AcHO (110) in F-43m, 4.1 Å thick film; MACE-MPA-0 (machine-learned potential); surface energy: 0.6 J m-2
AlLiMgPd (100) in F-43m; r2SCAN; surface energy: 1.2 J m-2